First-principles data

According to DFT-r2SCAN, Y₅MgRh₄ (#123) has a volume-normalized absorption cross section of a small nanosphere in water (400–700 nm) of 24 μm²/μm³ and a volume-normalized absorption cross section of a small nanosphere in water (700–1350 nm) of 6.9 μm²/μm³.